First-principles data

1. CdI2-type MgBr2 in P-3m1: vdW-DF3-opt2 unit cell volume 79.05 Å³, number of atoms in the cell 3, volume per atom 26.35 Å³
2. Bi₂MgO₆ in Cmmm, no. 65: MACE-MPA-0 (machine-learned potential) unit-cell volume 489.2 Å³, number of atoms in the cell 36
3. Pd₂ScAg₂ in C2/m, no. 12: r2SCAN-L volume of the unit cell (10 atoms) 170.8 Å³
4. RhCrV₆ in Cmmm, no. 65: r²SCAN cell volume 207.4 Å³, number of atoms in the cell 16, volume per atom 12.96 Å³